Calculated properties

Within r2SCAN+rVV10, Cl5Cs2In3 in C2/m is found to have a m_e* of 1.10 m0.
Within PBEsol+DMFT, CoNiZnZr in F222 is found to have a maximum PM-phase persistent d-shell moment of 0.274 Bohr magnetons, a largest instantaneous d-electron local moment of 1.421 Bohr magnetons and a quasiparticle mass renormalisation of 1.357.